Simulation summary

SrP$_{3}$ (C2/m) was studied in r2SCAN+rVV10, where its density equals 3.39 g/cc, its E$_{hull}$ (compound itself excluded from the hull) equals -44 meV/atom and its energy of cohesion equals 3.94 eV/atom.
Within r²SCAN, ThNi2P2 (Pnma) is found to have a density of 8.62 g/cc, an E$_{hull}$ (compound itself excluded from the hull) of -56 meV/atom, an energy of cohesion of 5.52 eV/atom and a density of states at the Fermi energy of 0.48 per eV per atom.
ZnNi$_{2}$ZrO$_{5}$ (P3) was studied in r2SCAN+U, where its density equals 6.09 g/cc and its E$_{hull}$ (compound itself excluded from the hull) equals 92 meV/atom.
Within r2SCAN+rVV10, amorphous Sb19Ge12Se69 (remark: a learned potential made the glass) is found to have a density of 4.734 g/cc, a Young's modulus of 18.413 GPa, a mean coordination number ⟨r⟩ of 2.490, a mean bond length of 2.503 Å and a per-atom formation energy of -0.150 eV/atom.
Within r²SCAN, Na$_{3}$Zr$_{4}$Se$_{7}$ (R3) is found to have a density of 5.42 g/cc, an E$_{hull}$ (compound itself excluded from the hull) of 112 meV/atom, an energy of cohesion of 4.56 eV/atom and a density of states at the Fermi energy of 0.47 per eV per atom.
Y$_{3}$PdZn$_{3}$Si$_{2}$ (P$\bar{6}$2m) was studied in r²SCAN, where its density equals 6.015 g/cc, its mean distance to the closest neighbouring atom equals 2.731 Å, its a-axis length equals 6.875 Å, its lattice parameter c equals 4.218 Å and its mean Pd-site bond distance (CN = 9) equals 2.740 Å.
In experiments on Si3N4 (phase not stated), the density is 3.18 g/cm³ (ceramic, >99% pure). In experiments on Si3N4 (α, P31c), the cohesive energy is 3993.2 kJ/mol. silicon nitride (Si$_{3}$N$_{4}$) (P$\bar{3}$m1) was studied in r²SCAN, where its density equals 3.42 g/cc, its E$_{hull}$ (compound itself excluded from the hull) equals 130 meV/atom and its energy of cohesion equals 5.89 eV/atom.
MnIrO$_{4}$ (Cmmm) was studied in r²SCAN, where its density equals 8.56 g/cc, its E$_{hull}$ (compound itself excluded from the hull) equals 35 meV/atom, its energy of cohesion equals 5.06 eV/atom and its density of states at the Fermi energy equals 0.26 per eV per atom.
Within HSE06, Ca2Mg4Se3S3 (P2/m) (1 + 1 superlattice) is found to have a density of 3.405 g/cc, a mean distance to the closest neighbouring atom of 2.713 Å, an a-axis length of 6.725 Å, a b lattice parameter of 3.886 Å, a lattice parameter c of 9.525 Å and an interaxial angle β in the conventional cell of 90.05 °.
Within r²SCAN, CdPtPd$_{2}$ (P4/mmm) is found to have a density of 13.57 g/cc, a mean distance to the closest neighbouring atom of 2.800 Å, an a-axis length of 4.068 Å, a lattice parameter c of 3.847 Å and a mean Cd-site bond distance (CN = 12) of 2.825 Å.
Within HSEsol, Pb$_{31}$PtSe$_{32}$ (P4/mmm) is found to have a density of 8.43 g/cc and an E$_{hull}$ (compound itself excluded from the hull) of 34 meV/atom.
a-Si$_{0.83}$Zr$_{0.17}$O$_{x}$N$_{y}$ (N/(N+O) = 0.76) was studied in r2SCAN+rVV10 (remark: a learned potential made the glass), where its density equals 3.418 g/cc, its Young's modulus equals 185.174 GPa, its mean cationic coordination number ⟨CN⟩ equals 4.288, its mean bond length equals 1.820 Å and its per-atom formation energy equals -1.585 eV/atom.